Simulation summary

compound & space group & case & method & film's refractive index n at 193 nm & film's extinction coefficient k at 193 nm \\
\hline
Ag$_2$GaBSe$_4$ & I-4, no. 82 & gap: HSE06, wavelength: 193, period: 100, width: 30, height: 300 & r2SCAN with the gap of HSE06, with independent particles & 2.34 & 1.78 \\
Ba$_2$CaC$_6$O$_6$N$_6$ & R-3, no. 148 & gap: own, wavelength: 193, period: 100, width: 30, height: 150 & r2SCAN, with independent particles & 1.58 & 1.06 \\
La$_3$Pt$_4$In$_7$ & C2/m, no. 12 & gap: HSE06, wavelength: 193, period: 100, width: 30, height: 150 & r2SCAN, with independent particles & 1.28 & 1.90 \\